## manganese molybdenum bromide (Mn₂MoBr₇) (P2/c)
r²SCAN+U+rVV10 results
unit cell volume (Z = 2): 647.4 Å³
volume per atom: 32.37 Å³

## Ti2Nb2Si3 (R-3m)
r2SCAN results
unit cell volume (hexagonal axes): 357.4 Å³
number of atoms in the cell: 21
volume per atom: 17.02 Å³

## magnesium ruthenium oxide (MgRuO₃) (R3c)
r2SCAN results
unit cell volume (hexagonal axes, 30 atoms): 309.4 Å³

## Ca5Au6Ga4 (Cm)
r2SCAN results
unit cell volume: 1293 Å³
number of formula units Z: 4